CuBiTe2 (space group I-42d) | AK13 | direction-averaged hole mass m_h (harmonic mean) 0.517 m_0
CdCs2Se3SnTe (space group No. 8) | PBEsol | direction-averaged hole mass m_h (harmonic mean) 0.531 m_0
Br6In2RbY (space group No. 146) | r2SCAN+rVV10 | direction-averaged hole mass m_h (harmonic mean) 1.427 m_0
AgBa2Br6Na (space group No. 146) | r2SCAN (remark: doubtful) | direction-averaged hole mass m_h (harmonic mean) 2.799 m_0
AlFK2O2 (space group No. 164) | PBEsol | direction-averaged hole mass m_h (harmonic mean) 4.064 m_0 | G_Hill 51.09 GPa | polycrystalline Young's modulus (Hill) 130.0 GPa | C11 155.2 GPa | C12 74.54 GPa
Ga2MgSSeTe2 (space group No. 1) | PBEsol | direction-averaged hole mass m_h (harmonic mean) 0.286 m_0 | G_Hill 17.74 GPa | polycrystalline Young's modulus (Hill) 45.33 GPa | highest Gamma-point phonon wavenumber of the calculated cell 323.7 1/cm | ΔE_mix vs. C2 MgGa2S2Te2 and C2 MgGa2Se2Te2 0.585 meV atom⁻¹ | ν (Hill average) 0.277
NaBiTi2O6 (space group Pmm2) | TASK (remark: doubtful) | direction-averaged hole mass m_h (harmonic mean) 1.425 m_0
Br5GaNa4 (space group No. 12) | PBEsol | direction-averaged hole mass m_h (harmonic mean) 1.432 m_0
gold trichloride (space group No. 14), +2% isotropic strain within the (001) plane | r2SCAN+D3(BJ) (remark: doubtful) | direction-averaged hole mass m_h (harmonic mean) 2.374 m_0
AsLiPb (space group No. 129) | r2SCAN | direction-averaged hole mass m_h (harmonic mean) 0.144 m_0
Mn3O6W (space group No. 148), -1.5% uniaxial deformation along [11-20], cell otherwise fixed | PBEsol (remark: not the ground state; doubtful: the gap is so narrow that the bands may be inverted) | direction-averaged hole mass m_h (harmonic mean) 1.830 m_0
Al2As3B4N3 (space group No. 38), constrained to the Ga2B4N3As3 lattice | r2SCAN+D3(BJ) | direction-averaged hole mass m_h (harmonic mean) 0.462 m_0
scandium oxide bromide (space group No. 59) | HLE17 (remark: doubtful) | direction-averaged hole mass m_h (harmonic mean) 2.104 m_0
Bi2Ge2O7 (space group No. 227), [001] axis strained uniaxially by +2.4% | r2SCAN | direction-averaged hole mass m_h (harmonic mean) 2.502 m_0 | energy relative to the unstrained structure 4.811 meV atom⁻¹ | longitudinal stress in uniaxial tension (+) or compression (−) 5.580 GPa
BeTe2Zn (space group No. 33) | r2SCAN | direction-averaged hole mass m_h (harmonic mean) 0.343 m_0
C4H8N10O8 (space group No. 2) | rev-vdW-DF2 (remark: doubtful) | direction-averaged hole mass m_h (harmonic mean) 7.048 m_0
AgCuO4Sc2 (space group No. 187) | r2SCAN (remark: doubtful) | direction-averaged hole mass m_h (harmonic mean) 5.330 m_0
C4H14Br2CoN2O6 (space group No. 14), constrained to the C4H14Cl2CoN2O6 lattice | HISS | direction-averaged hole mass m_h (harmonic mean) 1.931 m_0 | largest single-site spin moment (m_max) 2.710 μ_B
Al3InN6Sc2 (space group No. 164) | WC | direction-averaged hole mass m_h (harmonic mean) 0.637 m_0
Br6CaLaNa (space group No. 143) | r2SCAN (remark: doubtful) | direction-averaged hole mass m_h (harmonic mean) 2.538 m_0
bismuth orthoniobate (space group No. 36), [100] axis strained uniaxially by -2% | PBEsol | direction-averaged hole mass m_h (harmonic mean) 1.566 m_0 | energy relative to the unstrained structure 4.798 meV atom⁻¹ | longitudinal stress in uniaxial tension (+) or compression (−) -5.429 GPa
Cs2NaInBr3Cl3 (space group Fmm2) | TM (remark: doubtful) | direction-averaged hole mass m_h (harmonic mean) 1.182 m_0
Ge3Ga3Sb3SeS2 (space group P31m) | HSE06+D3(BJ) | direction-averaged hole mass m_h (harmonic mean) 0.246 m_0 | G_Hill 23.61 GPa | polycrystalline Young's modulus (Hill) 58.27 GPa | highest Gamma-point phonon wavenumber of the calculated cell 312.6 1/cm | ΔE_mix vs. P3m1 GeGaSbSe and P3m1 GeGaSbS -1.322 meV atom⁻¹ | ν (Hill average) 0.234
Lu4O4S3 (space group No. 38) | r2SCAN | direction-averaged hole mass m_h (harmonic mean) 0.785 m_0